At the r2SCAN level, Ir2Re (Pnma) shows a volume of the conventional unit cell (Z = 4) of 171.1 Å³. According to PBEsol, Cu2Si2Sr (I4/mmm) has a conventional cell volume of 168.2 Å³ and a number of atoms in the cell of 10.